Computed values

compound & symmetry & system & theory & remark & result \\
\hline
Sr8Rh3TiO16 & I-42m & - & r²SCAN & - & titanium electric field gradient (V_zz) 1.61 ×10²¹ V/m²; titanium electric field gradient (EFG) asymmetry parameter 0.00; magnitude of the Ti quadrupole coupling constant 9.59 MHz; highest ν_NQR(Ti) 2.06 MHz \\
Tl3PbIn3Br8 & R-3m & - & r2SCAN+rVV10 & - & formation energy relative to the convex hull 68 meV atom⁻¹; cohesive energy (E_coh) 2.83 eV per atom; calculated density 5.30 g/cm^3; SOC-corrected formation energy -0.772 eV per atom \\
Bi2MgVO6 & P21/c & - & r2SCAN+U & - & nearest-neighbour bond length d(V–O) 1.86 angstrom; nearest-neighbour bond length d(Mg–O) 2.07 angstrom; nearest-neighbour bond length d(Bi–O) 2.27 angstrom \\
ZnGaSn & Fmmm & - & PET-OMat-S (machine-learned potential) & doubtful: it relaxed to a cell whose proportions differ from the given one's by over 8% & softest optical mode frequency at q = 0 (negative if unstable) 23.94 cm-1 \\
C17H15CuNO4 & P-1 & - & r2SCAN+rVV10 & - & atomic volume 10 Å³/atom \\
MgGeP2 & I-42d & germanium on the phosphorus site & r2SCAN with HSE06 band edges & - & zero-phonon line energy E_ZPL for capture of an electron by the defect with charge 0 1.07 eV; Franck-Condon shift d_FC for capture of an electron by a center of charge 0 0.25 eV; average phonon energy ⟨ħω⟩ for electron trapping at a defect of charge 0 31 meV; lower limit on the Huang–Rhys factor for electron capture by a center of charge 0 7.9; classical activation energy for non-radiative electron capture by a centre of charge 0 0.68 eV; PL peak position for radiative electron capture by the 0 charge state 0.82 eV \\
Cu4Au & C2/m & - & r²SCAN & - & optical reflectivity R at 450 nm 57 %; optical reflectivity R at 550 nm 65 %; optical reflectivity R at 633 nm 70 %; optical reflectivity R at 650 nm 71 % \\
Li4Ra3P4 & Immm & - & r²SCAN & - & density of states effective mass for electrons 1.3 m_0; N_c at 300 K 3.8e+19 cm⁻³; energy offset of the second conduction band from the first 0.62 eV; hole mass 0.55 m_0; hole DOS effective mass 1.4 m_0; effective density of states for holes at T = 300 K 4e+19 cm⁻³ \\
Fe3Br8 & C2/m & - & r2SCAN+U+rVV10 & - & calculated E_g (direct) 2.03 eV \\
GaAsO4 & C2221 & - & r²SCAN & signs depend on the cell's orientation & ionic contribution to the Pockels coefficient r63 0.21 pm/V; ionic contribution to the Pockels coefficient r52 0.14 pm/V; ionic contribution to the Pockels coefficient r41 -0.45 pm/V \\
Hf2Si(001)/KCl(100) contact & - & - & r2SCAN+rVV10 with HSE06 band edges & this method failed a lab check: a barrier's change between two metals on one substrate & electron injection barrier 0.98 eV; hole injection barrier 5.62 eV \\
C17H13NO5 & P-1 & - & r2SCAN+rVV10 & - & conduction-band effective mass 19.00 m_0 \\
Rb2PdH6 & Fm-3m & - & r²SCAN & - & softest optical mode frequency at q = 0 (negative if unstable) 76.46 cm-1; direction-averaged optical dielectric constant 2.658; isotropically averaged refractive index n(λ → ∞) 1.630; signed birefringence (n_ε − n_ω) 0.000 \\
C16H48Si8 & P-1 & - & r2SCAN+rVV10 & - & conduction-band effective mass 16.00 m_0 \\
SiSe2(110)/SrHfO3(010) interface & - & - & r2SCAN+rVV10 with HSE06 band edges & - & VBM of SiSe2 relative to SrHfO3 0.33 eV; CBM of SiSe2 relative to SrHfO3 -2.76 eV \\
MnB & I41/amd & (110) surface & r²SCAN & - & surface energy 2.5 J/m^2 \\
TaPt2Se2S3Te & Cm & - & r2SCAN+D3(BJ) & - & atomic volume 21 Å³/atom \\
Cs4UGe8O20 & P21/c & - & r2SCAN+U & - & net magnetization 0.1 μB/atom \\
NbVRu & I4mm & - & PET-MAD-S 1.6 (machine-learned potential) & without LO-TO splitting & highest-frequency Γ mode without LO–TO splitting 323 cm-1 \\
LaNi3Ga2 & P6/mmm & - & r²SCAN & - & atomic volume 16 Å³/atom \\
LiCuP3O9 & P-1 & - & r2SCAN+U & - & calculated E_g (direct) 2.82 eV \\
YNi2Sb & P63/mmc & - & r²SCAN & - & 5p-projected electron count per Sb site in the occupied bands 3.7; occupied Sb 5p band centre relative to E_F -4.06 eV \\
NaFeO3 & R-3 & - & BEEF-vdW & - & largest local magnetic moment (spin contribution) 2.250 μ_B \\
MnFeGa(10-11) slab & P63/mmc & - & r²SCAN & - & surface energy 1.8 J/m^2 \\